AlZn2Sr2 (Immm) by r²SCAN (remark: metallic, and in good metals electrons carry most of the heat) => PBEsol Wiedemann-Franz electronic thermal conductivity κel at 300 K 19 W m⁻¹ K⁻¹, Pugh's ratio B/G 1.61, longitudinal elastic wave velocity (vl) 3.84 km s⁻¹, transverse wave speed cT 2.24 km s⁻¹, mean sound velocity vm 2.48 km s⁻¹, Debye temperature (ΘD) 248 K, minimum lattice thermal conductivity 0.52 W m⁻¹ K⁻¹
monoclinic NbTe2 by r²SCAN+rVV10 (remark: metallic, and in good metals electrons carry most of the heat) => electronic thermal conductivity at 300 K from the Wiedemann–Franz law (PBEsol+SOC) 7.5 W m⁻¹ K⁻¹, Pugh's ratio B/G 1.58, longitudinal elastic wave velocity (vl) 3.24 km s⁻¹, transverse wave speed cT 1.90 km s⁻¹, mean sound velocity vm 2.11 km s⁻¹, Debye temperature (ΘD) 210 K, minimum lattice thermal conductivity 0.44 W m⁻¹ K⁻¹
ε-ZrH2 (I4/mmm) by r²SCAN (remark: metallic, and in good metals electrons carry most of the heat) => electronic heat conductivity λe at 300 K by the Wiedemann–Franz–Lorenz law 48 W m⁻¹ K⁻¹, Pugh's ratio B/G 5.17, longitudinal elastic wave velocity (vl) 5.56 km s⁻¹, transverse wave speed cT 2.18 km s⁻¹, mean sound velocity vm 2.47 km s⁻¹, Debye temperature (ΘD) 352 K, minimum lattice thermal conductivity 1.3 W m⁻¹ K⁻¹
Cu3BiSe4 (I-42m) by r²SCAN+rVV10 (remark: without scattering by electrons; metallic, and in good metals electrons carry most of the heat; the lattice part leaves out scattering by electrons, so may be too high) => r²SCAN Wiedemann-Franz electronic thermal conductivity κel at 300 K 11.00 W m⁻¹ K⁻¹, lattice thermal conductivity along the a axis at 300 K from the Boltzmann transport equation with r2SCAN 2.42 W m⁻¹ K⁻¹, b-axis lattice thermal conductivity at 300 K from the Boltzmann transport equation with r2SCAN 2.42 W m⁻¹ K⁻¹, lattice thermal conductivity κL in the c direction at 300 K from the phonon BTE with the r2SCAN functional 1.69 W m⁻¹ K⁻¹, Tr(κL)/3 of the isotopically pure material at 300 K (BTE, r2SCAN functional) 2.19 W m⁻¹ K⁻¹, lattice thermal conductivity along the most conductive direction at 300 K (BTE, r2SCAN) 2.42 W m⁻¹ K⁻¹
ZnLaC (C2/m) by r²SCAN (remark: metallic, and in good metals electrons carry most of the heat) => PBEsol Wiedemann-Franz electronic thermal conductivity κel at 300 K 11 W m⁻¹ K⁻¹, Pugh's ratio B/G 3.90, longitudinal elastic wave velocity (vl) 3.84 km s⁻¹, transverse wave speed cT 1.68 km s⁻¹, mean sound velocity vm 1.89 km s⁻¹, Debye temperature (ΘD) 207 K, minimum lattice thermal conductivity 0.54 W m⁻¹ K⁻¹
NiNbAs2 (Pnma) by r²SCAN (remark: metallic, and in good metals electrons carry most of the heat) => electronic heat conductivity λe at 300 K by the Wiedemann–Franz–Lorenz law 15 W m⁻¹ K⁻¹, Pugh's ratio B/G 1.90, longitudinal elastic wave velocity (vl) 5.78 km s⁻¹, transverse wave speed cT 3.22 km s⁻¹, mean sound velocity vm 3.58 km s⁻¹, Debye temperature (ΘD) 428 K, minimum lattice thermal conductivity 1.1 W m⁻¹ K⁻¹
Ca2Ir2Cu (Immm) by r²SCAN (remark: metallic, and in good metals electrons carry most of the heat) => electronic heat conductivity λe at 300 K by the Wiedemann–Franz–Lorenz law 73 W m⁻¹ K⁻¹, Pugh's ratio B/G 2.33, longitudinal elastic wave velocity (vl) 4.31 km s⁻¹, transverse wave speed cT 2.25 km s⁻¹, mean sound velocity vm 2.52 km s⁻¹, Debye temperature (ΘD) 276 K, minimum lattice thermal conductivity 0.66 W m⁻¹ K⁻¹
AlTm (Pbcm) by r²SCAN (remark: metallic, and in good metals electrons carry most of the heat) => electronic heat conductivity λe at 300 K by the Wiedemann–Franz–Lorenz law 10 W m⁻¹ K⁻¹, Pugh's ratio B/G 1.45, longitudinal elastic wave velocity (vl) 4.36 km s⁻¹, transverse wave speed cT 2.61 km s⁻¹, mean sound velocity vm 2.89 km s⁻¹, Debye temperature (ΘD) 306 K, minimum lattice thermal conductivity 0.67 W m⁻¹ K⁻¹
Pt2Sc3 (P-3m1) by r²SCAN (remark: metallic, and in good metals electrons carry most of the heat) => PBEsol Wiedemann-Franz electronic thermal conductivity κel at 300 K 43 W m⁻¹ K⁻¹, Pugh's ratio B/G 2.42, longitudinal elastic wave velocity (vl) 4.60 km s⁻¹, transverse wave speed cT 2.38 km s⁻¹, mean sound velocity vm 2.66 km s⁻¹, Debye temperature (ΘD) 290 K, minimum lattice thermal conductivity 0.70 W m⁻¹ K⁻¹
ZnPtRhNb (I-4m2) by r²SCAN (remark: metallic, and in good metals electrons carry most of the heat) => electronic heat conductivity λe at 300 K by the Wiedemann–Franz–Lorenz law 26 W m⁻¹ K⁻¹, Pugh's ratio B/G 2.93, longitudinal elastic wave velocity (vl) 5.12 km s⁻¹, transverse wave speed cT 2.48 km s⁻¹, mean sound velocity vm 2.79 km s⁻¹, Debye temperature (ΘD) 337 K, minimum lattice thermal conductivity 0.93 W m⁻¹ K⁻¹
Os2ErSi2 (I4/mmm) by r²SCAN (remark: metallic, and in good metals electrons carry most of the heat) => electronic heat conductivity λe at 300 K by the Wiedemann–Franz–Lorenz law 40 W m⁻¹ K⁻¹, Pugh's ratio B/G 2.05, longitudinal elastic wave velocity (vl) 5.00 km s⁻¹, transverse wave speed cT 2.72 km s⁻¹, mean sound velocity vm 3.03 km s⁻¹, Debye temperature (ΘD) 355 K, minimum lattice thermal conductivity 0.90 W m⁻¹ K⁻¹
L12 Ru3Nb, 300 K by r²SCAN (remark: metallic, and in good metals electrons carry most of the heat; the lattice part leaves out scattering by electrons, so may be too high) => electronic heat conductivity λe at 300 K by the Wiedemann–Franz–Lorenz law 56 W m⁻¹ K⁻¹, lattice thermal conductivity (kL) 21 W m⁻¹ K⁻¹, isotope-pure lattice thermal conductivity (LTC) 26 W m⁻¹ K⁻¹, κph with boundary scattering for 100 nm grains 15 W m⁻¹ K⁻¹, phononic thermal diffusivity 7.7 mm²/s, CV 2.72 MJ/(m³ K), Cv-weighted anharmonic phonon linewidth as % of frequency 0.57